## CaF2-type platinum dialuminide
r2SCAN meta-GGA results
volume-specific absorption cross-section σ_abs/V of a small sphere in H₂O (400–700 nm): 45 μm²/μm³
volume-specific absorption cross-section σ_abs/V of a small sphere in H₂O (700–1350 nm): 1.6 μm²/μm³

## ZrRuCu2 (P4/mmm)
vdW-DF-cx results
average volume per atom: 14.3 Å^3/atom